First-principles data

- SrCr2Sb2 in P-3m1: MS-B86bl (remark: another spin order may be lower) magnetic moment 8.0 μB/formula unit
- Ta10B10Sb in Cmmm: r2SCAN+rVV10 magnetic moment 0.00 μB/formula unit
- HfCoRuGa in F-43m: r2SCAN meta-GGA total magnetization per formula unit 0.00 Bohr magnetons
- LaRh2O6 in P-31m: MS0 (remark: other calculations of this phase find no net moment) total magnetization per formula unit 3.00 Bohr magnetons
- Fe11CuAl22 in P4/mmm: r2SCAN meta-GGA net moment per formula unit 0.00 μB
- Mg2BPN4 in Pmn2_1: HSE06 hybrid DFT magnetic moment 0.00 μB per formula unit
- Ca2VInAl2S8 in P-42m: r2SCAN+rVV10 (remark: another spin order may be lower) magnetic moment 2.00 μB per formula unit
- Ta6Fe8Ni8Ge7 in Fm-3m: DFT (PBE) total magnetization per formula unit 0.00 Bohr magnetons
- Ir2Te3 in Pbcn: r2SCAN+rVV10 net moment 0.00 μB/formula unit
- Na3VSe4 in Pnma: r2SCAN+rVV10 net magnetic moment 0.00 μB/formula unit
- CoO in P6_3/mmc: HSE06+D3 total magnetic moment 0.00 μB per formula unit
- AuCu3-type TmIn3: DFT-LDA (remark: other calculations of this phase find no net moment) net magnetic moment 1.16 μB per formula unit
- ScZrSb in I4/mmm: r2SCAN meta-GGA total magnetization per formula unit 0.00 Bohr magnetons
- BaC2 in Cmce: r2SCAN meta-GGA total spin moment 0.00 μB/formula unit
- Sc8Rh7 in Pm-3m: r2SCAN meta-GGA total magnetization per formula unit 0.00 Bohr magnetons
- Ti2MnFe in Fm-3m: r2SCAN meta-GGA (remark: the magnetic order is undecided) total spin moment 1.9 μB per formula unit
- Heusler Co2MnSb in Fm-3m: DFT-LDA total magnetic moment 5.46 μB per formula unit
- TaNi2Pt in I4/mmm: r2SCAN meta-GGA total magnetization per formula unit 0.00 Bohr magnetons
- LiLa3TiO7 in P2_1: r2SCAN meta-GGA net magnetic moment 0.00 μB/formula unit
- CeAuOS in Cmme: LDA+U+SOC (remark: another spin order may be lower) total magnetic moment per formula unit 0.74 μB
- HoFeSi3 in Cmmm: r2SCAN meta-GGA (remark: 4f moments left out) total magnetic moment per formula unit 0.00 μB
- Zr2Cu7 in C2/m: r2SCAN meta-GGA magnetic moment per formula unit 0.00 μB
- CoTeCl5F in P1: r2SCAN+U (remark: the magnetic order is undecided) total magnetic moment 3.00 μB/formula unit
- Ba2Pb2As2O in R-3m: vdW-DF3-opt2 total spin moment 0.00 μB per formula unit